Simulation summary

ClGe2Si7 (space group R-3m) by r2SCAN+rVV10 → unit-cell volume (hexagonal axes) 1290 Å³, number of formula units Z 6
zinc iron oxide ZnFe2O4 (space group R3m) by r2SCAN+U → unit cell volume (hexagonal axes, 42 atoms) 449.4 Å³, volume per atom 10.70 Å³